Within r2SCAN meta-GGA, Zr2ZnGa5 (space group I4/mmm) is found to have a conventional cell volume of 267.8 Å³, a number of formula units Z of 2 and a volume per atom of 16.74 Å³.

Ba4MnNi3As4N2 (space group No. 1) was studied in MACE-MPA-0 (machine-learned potential), where its conventional cell volume equals 301.1 Å³ and its number of atoms in the cell equals 14.

Within GGA-PBE, iridium ditelluride (space group No. 164) is found to have a conventional cell volume of 76.07 Å³, a number of atoms in the cell of 3 and a volume per atom of 25.36 Å³.

Within r2SCAN+U, Y3NiO6 (space group No. 36) is found to have a conventional cell volume of 528.4 Å³, a number of formula units Z of 4 and a volume per atom of 13.21 Å³.

Within PET-OMAD-S (machine-learned potential), Ga6AsSb5 (space group R3) is found to have a conventional cell volume (hexagonal axes, 36 atoms) of 987.4 Å³ and a volume per atom of 27.43 Å³.

Within revPBE, tetragonal spinel lithium zinc niobate is found to have a conventional cell volume of 327.0 Å³ and a number of atoms in the cell of 28.

Within r2SCAN meta-GGA, La2GdAcO6 (space group No. 6) is found to have a conventional cell volume (10 atoms) of 163.5 Å³ and a volume per atom of 16.35 Å³.

Within GGA-PBEsol, YSc2N3 (space group P-3m1) is found to have a conventional cell volume of 73.22 Å³, a number of formula units Z of 1 and a volume per atom of 12.20 Å³.

Within r2SCAN meta-GGA, NbCoAg (space group No. 194) is found to have a conventional cell volume (6 atoms) of 91.51 Å³.

La3ScO (space group No. 221) was studied in r2SCAN meta-GGA, where its conventional cell volume equals 134.9 Å³, its number of atoms in the cell equals 5 and its volume per atom equals 26.98 Å³.

Within PET-OMat-S (machine-learned potential), YReNi4 (space group F-43m) is found to have a conventional cell volume of 328.5 Å³ and a number of atoms in the cell of 24.

Within MACE-MPA-0 (machine-learned potential), Sc3Hf2N4 (space group C2/m) is found to have a conventional cell volume of 233.4 Å³ and a number of atoms in the cell of 18.

A15 trivanadium silicide (space group No. 223) was studied in BLYP, where its conventional cell volume (Z = 2) equals 107.9 Å³.

Within Stillinger-Weber (force field), Cd5S2Se2Te (space group No. 8) is found to have a conventional cell volume of 552.8 Å³ and a number of atoms in the cell of 20.

Co3Ni5Sn4 (space group No. 156) was studied in r2SCAN meta-GGA, where its conventional cell volume equals 165.0 Å³ and its number of formula units Z equals 1.

Within PBE+D3(BJ), In2GaPAs2 (space group No. 156) is found to have a conventional cell volume (6 atoms) of 154.3 Å³.